La$_{3}$BaGeN$_{2}$ [Cmcm] was studied in r2SCAN, where its bulk modulus equals 59 GPa.